r2SCAN predicts that CoNi₃Pd₄ in C2/m has a principal component of the electric field gradient at the cobalt site of 3.11 ×10²¹ V/m², an EFG asymmetry parameter η at the Co site of 0.19, an absolute value of eQV_zz/h at the cobalt nucleus of 31.6 MHz and a max. NQR freq. (Co) of 6.74 MHz.

r2SCAN gives Sc3Ag4Si4 in Immm a principal component of the electric field gradient at the silver site of -3.75 ×10²¹ V/m² and an EFG asymmetry parameter η at the Ag site of 0.12.

r2SCAN gives Ca₅Pd₆Si₆ in Im-3m a principal component of the electric field gradient at the palladium site of -7.65 ×10²¹ V/m², an EFG asymmetry parameter η at the Pd site of 0.00, an absolute value of eQV_zz/h at the palladium nucleus of 122 MHz, a max. NQR freq. (Pd) of 36.6 MHz, a principal component of the electric field gradient at the silicon site of -1.34 ×10²¹ V/m² and an EFG asymmetry parameter η at the Si site of 0.00.

r2SCAN predicts that CeRh₃ in Pm-3m has a principal component of the electric field gradient at the cerium site of 0.00 ×10²¹ V/m², a principal component of the electric field gradient at the rhodium site of -9.34 ×10²¹ V/m² and an EFG asymmetry parameter η at the Rh site of 0.00.